Computed values

In experiments on CdF2 (Fm-3m), the zone-centre LO phonon is 380 cm⁻¹ (fluorite, 298 K). When fluorite cadmium difluoride is calculated with HSE06, the maximum phonon frequency at Γ with the non-analytical term correction is 383 cm-1 and the long-wavelength LO phonon frequency ω_LO is 383 cm-1.